DFT results

| Formula | Space group | System | Functional | Remark | Result |
|---|---|---|---|---|---|
| magnesium oxide | Fm$\bar{3}$m | N$_{O}$ center | HSE06 hybrid DFT | N_O(+4) may not be converged | transition level above valence band (+4/+3) 0.21 eV; transition level below conduction band (+4/+3) 6.33 eV |
| RhCuLa$_2$O$_6$ | R$\bar{3}$ | - | r2SCAN meta-GGA | - | shear modulus 60.8 GPa; Young's modulus 164 GPa; Poisson ratio 0.35; density 7.41 g/cm³; hydrostatic bulk modulus 175 GPa; universal anisotropy index 0.22 |
| Ga$_5$AgSr$_2$ | Cmcm | - | r2SCAN meta-GGA | - | interband ε2 (0.5 eV) 72; interband ε2 (0.75 eV) 58; interband ε2 (1 eV) 36; interband ε2 (1.25 eV) 33; interband ε2 (1.5 eV) 26; interband ε2 (2 eV) 22 |
| BiSnNb | Fddd | - | r2SCAN meta-GGA | - | shear modulus 64.6 GPa; Young's modulus 160 GPa; Poisson ratio 0.24; density 9.93 g/cm³; hydrostatic bulk modulus 101 GPa; universal anisotropy index 0.04 |